Computed values

Compound & Space group & Case & Theory & Result \\
\hline
Sc(H2PO4)3 & R3c & - & r2SCAN meta-GGA & optical dielectric constant 2.33; ε_ion 2.82; optical refractive index 1.53; n_max − n_min 0.032; below-gap reflectance 0.044; optical polarizability 19.0 Å³ per formula unit \\
SrTa2Sb2O9 & Fmm2 & - & DFT (PBEsol) & K_0 87 GPa \\
Ba2CuSn2F14 & C2/c & - & r2SCAN meta-GGA & calculated E_g^dir 2.13 eV; calculated band gap including spin-orbit coupling 2.11 eV \\
P-4m2 AlInAs2(001) [zincblende (100)] on Fm-3m PbS(100) & - & - & r2SCAN+rVV10 with HSE06 band edges & VBO (AlInAs2 relative to PbS) -0.100 eV \\
CdHg5S2Se4 & P1 & -1% biaxial strain in the (001) plane & r2SCAN meta-GGA & lowest zone-center optical phonon frequency (negative if imaginary) 18.32 cm⁻¹ \\
β-Zr2N2S(0001)/hexagonal MoTe2(0001) junction & - & - & r2SCAN+rVV10 with HSE06 band edges & VBO (Zr2N2S relative to MoTe2) -0.0129 eV; CBO (Zr2N2S relative to MoTe2) 0.210 eV \\
alpha-Hg2MoO4 & C2/c & - & r2SCAN+rVV10 & electron DOS mass m_de 2.6 m_0; CB effective density of states at 300 K 1e+20 per cm³; ΔE to next CB 0.00 eV; effective hole mass 0.66 m_0; hole DOS effective mass 1.1 m_0; N_V (300 K) 2.8e+19 per cm³ \\
C13H3BBr6F2N2S & P-1 & - & r2SCAN+rVV10 shifted to the HSE06 gap & direct-transition absorption onset at α = 10 × 10⁴ cm⁻¹ 2.09 eV; photovoltaic efficiency limit of a 0.5 μm film from direct optical transitions 22.5 % \\